[PBEsol on HSE06 bands + spin-orbit coupling] wurtzite BP, p-type transport: drift mobility at 300 K = 2000 cm² V⁻¹ s⁻¹, density-of-states-weighted mobility at 300 K = 710 cm² V⁻¹ s⁻¹, diffusion coefficient D at 300 K = 52 cm²/s, momentum relaxation time at 300 K = 520 fs, acoustic-phonon resistivity share ρac/ρ to the nearest 5% = 45, conductivity effective mass at 300 K = 0.45 m0